Simulation summary

NpIr2 [Fd-3m] / r2SCAN meta-GGA / total magnetic moment per atom: 1.2 μB per atom
Ba2CuTeO6 [C2/m] / PBE+D3 (remark: in its own antiferromagnetic order) / total magnetic moment per atom: 0.0 μB per atom
monoclinic MnTi₃O₈ [#8] / r2SCAN meta-GGA / total magnetic moment per atom: 0.2 μB per atom
cubic RhFeTiGe [#216] / r2SCAN meta-GGA / total magnetic moment per atom: 0.0 μB per atom
hexagonal MoVS₂Se₂ [#187] / GGA-PBEsol / total magnetic moment per atom: 0.1 μB per atom
tetragonal NiMnCoFe₃ [#99] / r2SCAN meta-GGA / total magnetic moment per atom: 2.3 μB per atom
L21 InCu₂Mn, (110) facet, 8.6 Å film / AM05 / total magnetic moment per atom: 1.0 μB per atom
Ba3U4O12 [C2/m] / r2SCAN+U / total magnetic moment per atom: 0.0 μB per atom
ScMnCu4Al2 [P4/mmm] / r2SCAN meta-GGA / total magnetic moment per atom: 0.5 μB per atom
orthorhombic Bi₃RuMn [#65] / r2SCAN meta-GGA / total magnetic moment per atom: 0.8 μB per atom
tetragonal Mn₂BiSrO₆ [#107] / r2SCAN meta-GGA / total magnetic moment per atom: 0.7 μB per atom
orthorhombic MgCaGe₂ [#62] / r2SCAN meta-GGA / total magnetic moment per atom: 0.0 μB per atom